Crystal & Space group & Theory & Result \\
\hline
zinc-blende ZnS & F-43m & BLYP & volume of the conventional unit cell 169.9 Å³; number of formula units Z 4 \\
Ga4La3Ca & P4/mmm & r2SCAN & unit cell volume 210.5 Å³; number of atoms in the cell 8 \\
Cd2ZnO3 & Cc & PBEsol & unit cell volume 347.4 Å³; number of atoms in the cell 24; volume per atom 14.47 Å³ \\
Tl3O4 & Fd-3m & r2SCAN & unit cell volume (56 atoms) 902.2 Å³ \\
Ba3P2O8 & R-3m & PBEsol & volume of the unit cell (hexagonal axes) 561.6 Å³; number of atoms in the cell 39 \\
Pt2CoNi9 & P4/mmm & r2SCAN & cell volume V (12 atoms) 137.9 Å³ \\
Ba2CaP2O8 & C2/m & r2SCAN & cell volume V (Z = 2) 429.5 Å³ \\
Mg2Co4GeO8 & I4/mmm & r2SCAN+U & cell volume 302.1 Å³; number of atoms in the cell 30; volume per atom 10.07 Å³ \\